Simulation summary

Compound  Space group  Functional  Result
TlTbS2  R-3m  r²SCAN+rVV10  unit-cell volume (hexagonal axes, 12 atoms) 311.2 Å³; volume per atom 25.93 Å³
SnF4  I4/mmm  vdW-DF3-opt2  unit-cell volume (10 atoms) 133.1 Å³
TaSbO5  Cc  r2SCAN  unit-cell volume (Z = 4) 329.3 Å³
YPt4CuGa2  P4/mmm  r2SCAN  unit-cell volume 126.0 Å³; number of formula units Z 1
Rb5ErHfMo6O24  R-3c  r2SCAN  unit-cell volume (hexagonal axes) 3896 Å³; number of formula units Z 6
Mg3Zn3Se4Te2  P3m1  PET-OMat-S (machine-learned potential)  unit-cell volume (Z = 1) 328.5 Å³; volume per atom 27.38 Å³
2H-WSSe  -  rev-vdW-DF2  unit-cell volume (Z = 2) 116.7 Å³
La2AsTe  R3m  r²SCAN+SOC  unit-cell volume (hexagonal axes) 386.6 Å³; number of formula units Z 3; volume per atom 32.22 Å³
Ag2ZnSnS4  I-42m  HSE06  unit-cell volume (Z = 2) 371.6 Å³
Ca2Th4P5  P-3m1  PBEsol  unit-cell volume 291.3 Å³; number of formula units Z 1
ordered CsAgBr1.5Cl1.5  Fmm2  PBE+D3(BJ)  unit-cell volume 1198 Å³; number of atoms in the cell 40; volume per atom 29.96 Å³
BaCa2Ti2H14  I4/mmm  r2SCAN  unit-cell volume (Z = 2) 367.5 Å³